{"compound": "β-W-type Nb3In", "method": "PBEsol+DMFT", "electronic specific heat coefficient [mJ/(mol K²)]": 23.188}
{"compound": "cristobalite-type PNO", "space_group": "I2_12_12_1", "method": "DFT (r2SCAN)", "frequency of the lowest Γ-point optical mode (negative values denote imaginary frequencies) [cm⁻¹]": 230.6, "isotropically averaged linear thermal expansion coefficient (TEC) at 300 K [ppm/K]": 5.921, "Gruneisen gamma at 300 K": 0.522, "Cp(300 K) [J/(mol K)]": 40.95, "entropy (298.15 K) [J/(mol K)]": 33.06}
{"compound": "RuPt", "space_group": "P4/mmm", "system": "in the CoPt lattice", "method": "PBEsol+DMFT", "electronic specific heat coefficient [mJ/(mol K²)]": 6.300}
{"compound": "Ta2NiAl3", "space_group": "R-3m", "method": "PBEsol+DMFT", "electronic specific heat coefficient [mJ/(mol K²)]": 7.290}
{"compound": "amorphous In67Al33 oxide", "method": "r2SCAN+rVV10", "remark": "a learned potential made the glass", "vibrational entropy at 300 K [k_B per atom]": 2.37, "ZPVE [meV/atom]": 69.9}
{"compound": "CoAg", "space_group": "P4/nmm", "system": "in the CoPt lattice", "method": "PBEsol+DMFT", "electronic specific heat coefficient [mJ/(mol K²)]": 34.78}
{"compound": "IrNi5", "space_group": "Amm2", "method": "PBEsol+DMFT", "electronic specific heat coefficient [mJ/(mol K²)]": 61.38}
{"compound": "ZrRhGa5", "space_group": "P4/mmm", "method": "r2SCAN+DMFT at 600 K with a fixed double counting", "relative DMFT spectral weight of the magnetic ions at the poorer gap edge (taken as 0 for no gap or a gap set by a wide band) [%]": 0.00, "electronic heat capacity coefficient by DMFT [mJ/(mol K²)]": 5.551}
{"compound": "Ti3Te", "space_group": "I-4", "method": "DFT (r2SCAN)", "energy above hull (E_hull) [meV/atom]": 24, "atomization energy per atom [eV/atom]": 4.50, "density of states at the Fermi energy [per eV per atom]": 0.70, "γ_band [mJ/(mol K²)]": 6.60, "crystallographic density Dx [g cm⁻³]": 6.13, "formation energy with SOC [eV/atom]": -0.413}
{"compound": "BaCeAu2Sn2", "space_group": "P-3m1", "method": "DFT (r2SCAN)", "atomization energy per atom [eV/atom]": 4.08, "density of states at the Fermi energy [per eV per atom]": 0.47, "γ_band [mJ/(mol K²)]": 6.60, "crystallographic density Dx [g cm⁻³]": 8.90, "formation energy with SOC [eV/atom]": -0.858}
{"compound": "ScZr2Fe", "space_group": "Imm2", "method": "DFT (r2SCAN)", "energy above hull (E_hull) [meV/atom]": 119, "atomization energy per atom [eV/atom]": 4.99, "density of states at the Fermi energy [per eV per atom]": 0.68, "γ_band [mJ/(mol K²)]": 6.44, "crystallographic density Dx [g cm⁻³]": 5.93}
{"compound": "SrNi2GeP", "space_group": "I4mm", "method": "DFT (r2SCAN)", "energy above hull (E_hull) [meV/atom]": 24, "atomization energy per atom [eV/atom]": 4.37, "density of states at the Fermi energy [per eV per atom]": 0.58, "γ_band [mJ/(mol K²)]": 6.80, "crystallographic density Dx [g cm⁻³]": 6.05}
{"compound": "CuPtRhS4", "space_group": "Imma", "method": "DFT (r2SCAN)", "50 K vibrational entropy [J/(mol K)]": 12.6, "100 K vibrational entropy [J/(mol K)]": 46.2, "200 K vibrational entropy [J/(mol K)]": 119.0, "298 K vibrational entropy [J/(mol K)]": 176.4, "600 K vibrational entropy [J/(mol K)]": 290.5, "1000 K vibrational entropy [J/(mol K)]": 377.3}
{"compound": "312 MAX phase Ti3GeC2", "method": "PBEsol+DMFT at 600 K with a fixed double counting", "relative DMFT spectral weight of the magnetic ions at the poorer gap edge (taken as 0 for no gap or a gap set by a wide band) [%]": 0.00, "electronic heat capacity coefficient by DMFT [mJ/(mol K²)]": 5.58, "measured": "Sommerfeld coefficient 6.42 mJ/(mol K²) (MAX phase, low-temperature heat capacity)"}
{"compound": "amorphous Si61K30Mg9 oxide", "method": "r2SCAN+rVV10", "remark": "a learned potential made the glass; the cells have voids", "vibrational entropy at 300 K [k_B per atom]": 2.21, "ZPVE [meV/atom]": 89.2}
{"compound": "MgCd2ZnTe4", "space_group": "I-4", "method": "r2SCAN+rVV10", "heat capacity Cv at 50 K [J/(mol K)]": 92.8, "heat capacity Cv at 100 K [J/(mol K)]": 150.4, "heat capacity Cv at 200 K [J/(mol K)]": 184.0, "heat capacity Cv at 298 K [J/(mol K)]": 192.0, "heat capacity Cv at 600 K [J/(mol K)]": 197.6, "heat capacity Cv at 1000 K [J/(mol K)]": 199.2}
{"compound": "melt-quenched amorphous SiCN:H (45 at.% Si, 22 at.% C, 11 at.% N and 22 at.% H, ρ = 2.372 g/cm³)", "method": "r2SCAN+rVV10", "remark": "a learned potential made the glass", "vibrational entropy at 300 K [k_B per atom]": 1.27, "ZPVE [meV/atom]": 125}
{"compound": "Sr2Pt4CuGe3", "space_group": "P-4m2", "method": "DFT (r2SCAN)", "energy above hull (E_hull) [meV/atom]": 9, "atomization energy per atom [eV/atom]": 4.97, "density of states at the Fermi energy [per eV per atom]": 0.48, "γ_band [mJ/(mol K²)]": 11.2, "crystallographic density Dx [g cm⁻³]": 10.61, "formation energy with SOC [eV/atom]": -0.757}
{"compound": "Sc3In2N5", "space_group": "I4/mmm", "method": "DFT (r2SCAN)", "frequency of the lowest Γ-point optical mode (negative values denote imaginary frequencies) [cm⁻¹]": 98.72, "isotropically averaged linear thermal expansion coefficient (TEC) at 300 K [ppm/K]": 8.614, "Gruneisen gamma at 300 K": 1.878, "Cp(300 K) [J/(mol K)]": 201.7, "entropy (298.15 K) [J/(mol K)]": 197.0}
{"compound": "SrLaCuGe3", "space_group": "Fmmm", "method": "DFT (r2SCAN)", "energy above hull (E_hull) [meV/atom]": 12, "atomization energy per atom [eV/atom]": 4.25, "density of states at the Fermi energy [per eV per atom]": 0.44, "γ_band [mJ/(mol K²)]": 6.24, "crystallographic density Dx [g cm⁻³]": 6.08}
{"compound": "VNi14Sb", "space_group": "P4/mmm", "method": "DFT (r2SCAN)", "energy above hull (E_hull) [meV/atom]": 54, "atomization energy per atom [eV/atom]": 4.56, "density of states at the Fermi energy [per eV per atom]": 1.19, "γ_band [mJ/(mol K²)]": 44.8, "crystallographic density Dx [g cm⁻³]": 9.26, "formation energy with SOC [eV/atom]": -0.033}
{"compound": "Y2AuGe2", "space_group": "P4/mbm", "method": "DFT (r2SCAN)", "energy above hull (E_hull) [meV/atom]": 62, "atomization energy per atom [eV/atom]": 4.76, "density of states at the Fermi energy [per eV per atom]": 0.44, "γ_band [mJ/(mol K²)]": 5.20, "crystallographic density Dx [g cm⁻³]": 8.10, "formation energy with SOC [eV/atom]": -0.887}
{"compound": "HfPd5In2", "space_group": "I4/mmm", "method": "DFT (r2SCAN)", "energy above hull (E_hull) [meV/atom]": 46, "atomization energy per atom [eV/atom]": 4.64, "density of states at the Fermi energy [per eV per atom]": 0.22, "γ_band [mJ/(mol K²)]": 4.08, "crystallographic density Dx [g cm⁻³]": 11.76, "formation energy with SOC [eV/atom]": -0.680}
{"compound": "VCuAu2", "space_group": "P4/mmm", "method": "DFT (r2SCAN)", "energy above hull (E_hull) [meV/atom]": 13, "atomization energy per atom [eV/atom]": 3.97, "density of states at the Fermi energy [per eV per atom]": 0.36, "γ_band [mJ/(mol K²)]": 3.36, "crystallographic density Dx [g cm⁻³]": 13.84, "formation energy with SOC [eV/atom]": -0.136}
{"compound": "SrPt2Al", "space_group": "R-3m", "method": "DFT (r2SCAN)", "energy above hull (E_hull) [meV/atom]": 6, "atomization energy per atom [eV/atom]": 5.24, "density of states at the Fermi energy [per eV per atom]": 0.39, "γ_band [mJ/(mol K²)]": 3.72, "crystallographic density Dx [g cm⁻³]": 10.96, "formation energy with SOC [eV/atom]": -1.021}
{"compound": "Sc4TiN5", "space_group": "I4/mmm", "method": "a learned potential, harmonic, at constant volume, without any electrons' part, on a structure that the potential relaxed and DFT didn't", "harmonic heat capacity at 298 K by a learned potential [J/(mol K)]": 183}
{"compound": "melt-quenched amorphous Hf23Al16.6O39.2N21.1", "method": "r2SCAN+rVV10", "remark": "a learned potential made the glass", "vibrational entropy at 300 K [k_B per atom]": 2.13, "ZPVE [meV/atom]": 77.0}
{"compound": "Sr3FeRuO7", "space_group": "I4mm", "method": "r2SCAN+U", "energy above hull (E_hull) [meV/atom]": 40, "density of states at the Fermi energy [per eV per atom]": 0.09, "γ_band [mJ/(mol K²)]": 2.4, "crystallographic density Dx [g cm⁻³]": 5.59}
{"compound": "CoS", "space_group": "F-43m", "method": "PBEsol+DMFT", "electronic specific heat coefficient [mJ/(mol K²)]": 8.758}
{"compound": "melt-quenched amorphous Al26.9Ti7.5Ba5.1O60.5", "method": "r2SCAN+rVV10", "remark": "a learned potential made the glass", "vibrational entropy at 300 K [k_B per atom]": 1.95, "ZPVE [meV/atom]": 82.8}
{"compound": "BaPdGe2", "space_group": "Cmcm", "method": "r2SCAN, harmonic", "ω_upper/ω_lower of the lowest phonon gap (r2SCAN, 1 if none)": 1, "ZPVE (r²SCAN) [meV/atom]": 21.3, "phonon entropy at 298 K calculated with r2SCAN [J/(mol K)]": 168.8}
{"compound": "Sr2Pt4Zn3Sb", "space_group": "P-4m2", "method": "DFT (r2SCAN)", "energy above hull (E_hull) [meV/atom]": 99, "atomization energy per atom [eV/atom]": 4.09, "density of states at the Fermi energy [per eV per atom]": 0.32, "γ_band [mJ/(mol K²)]": 7.6, "crystallographic density Dx [g cm⁻³]": 10.41, "formation energy with SOC [eV/atom]": -0.732}